DFT results

We ran LDA on ordered Si0.5Ge0.5 [#164] and found that its unit cell volume is 83.08 Å³, its number of atoms in the cell is 4 and its volume per atom is 20.77 Å³.

When KBF4 [I-4] is calculated with PBE, the unit cell volume (12 atoms) is 185.9 Å³.

We ran SevenNet-0 (machine-learned potential) on HfZr4Au [#123] (remark: doubtful: it relaxed to a cell whose proportions differ from the given one's by over 8%) and found that its unit cell volume is 132.1 Å³, its number of formula units Z is 1 and its volume per atom is 22.01 Å³.

When In4Sb3Bi [Pmm2] is calculated with MACE-MPA-0 (machine-learned potential), the unit cell volume is 295.0 Å³ and the number of formula units Z is 1.

When BaIn(AsO4)2 [#12] is calculated with r2SCAN, the unit cell volume is 375.8 Å³ and the number of formula units Z is 2.

When CsPb2Br5 [Cmmm] is calculated with HSE06+D3, the unit cell volume is 603.8 Å³ and the number of atoms in the cell is 16.

We ran r2SCAN on Pb2SiS4 [#11] and found that its unit cell volume is 349.1 Å³ and its number of formula units Z is 2.

We ran HSE06 on Zr3PdPt2Zn3In3 [#44] and found that its unit cell volume is 429.5 Å³ and its number of formula units Z is 2.

We ran r2SCAN on Ag6InBi [#25] and found that its unit cell volume (8 atoms) is 155.8 Å³.

When LaPt2GePb [Pmm2] is calculated with PET-MAD-S 1.6 (machine-learned potential), the unit cell volume is 218.1 Å³, the number of atoms in the cell is 10 and the volume per atom is 21.81 Å³.

When NbZrTa2Si2 [#107] is calculated with r2SCAN+SOC, the unit cell volume is 208.8 Å³ and the number of atoms in the cell is 12.

We ran LDA on Li2Zn [P6/mmm] and found that its unit cell volume is 41.83 Å³, its number of formula units Z is 1 and its volume per atom is 13.94 Å³.

When PbSn3Se4 [#65] is calculated with PET-OMat-S (machine-learned potential), the unit cell volume (Z = 2) is 453.7 Å³ and the volume per atom is 28.36 Å³.

When NaNi30Zn20InGe4 [C2/m] is calculated with r2SCAN, the unit cell volume is 1322 Å³, the number of formula units Z is 2 and the volume per atom is 11.80 Å³.

When Sc3BiO [#221] is calculated with LAK, the unit cell volume is 94.39 Å³ and the number of formula units Z is 1.

When LaBrI2 [#63] is calculated with optB88-vdW, the unit cell volume (Z = 4) is 604.1 Å³.

When NaGaTe2 [I4/mcm] is calculated with r2SCANh, the unit cell volume is 465.0 Å³ and the number of formula units Z is 4.

We ran r2SCAN+rVV10 on RbCu2I3 [Pnma] and found that its unit cell volume is 788.4 Å³, its number of atoms in the cell is 24 and its volume per atom is 32.85 Å³.

When MnGa4 [#229] is calculated with PBEsol, the unit cell volume is 168.1 Å³, the number of formula units Z is 2 and the volume per atom is 16.81 Å³.

We ran PBEsol on rocksalt YN and found that its unit cell volume is 114.5 Å³ and its number of formula units Z is 4.

We ran r2SCAN on NbSi3C2Ge2 [#35] and found that its unit cell volume is 249.2 Å³ and its number of formula units Z is 2.

When ordered Sr2.5Ca2.5Bi3 [#38] is calculated with r2SCAN+rVV10, the unit cell volume (32 atoms) is 1110 Å³ and the volume per atom is 34.70 Å³.

When ScGeSe [#129] is calculated with r2SCAN, the unit cell volume is 117.7 Å³ and the number of atoms in the cell is 6.

We ran rev-vdW-DF2 on ordered HfS1.5Se0.5 [#164] and found that its unit cell volume (12 atoms) is 276.4 Å³.